According to r²SCAN, the 155Gd Mössbauer effect in GdYPt$_{2}$Ga$_{4}$ (Amm2) has a Gd IS (vs. SmPd$_{3}$ source) of 0.46 mm/s, an e²qQ for Gd of -4.95 mm/s, an EFG tensor eigenvalue V$_{zz}$ for Gd of -11.2 ×10²¹ V/m² and a quadrupole asymmetry parameter for gadolinium of 0.97.